First-principles data

According to DFT (r2SCAN), platinum at the cobalt position (Pt_Co) in Y₂Co₂Zn [Immm, orthorhombic] (substituted fraction x = 1/12) has a substitution energy of -3.29 eV.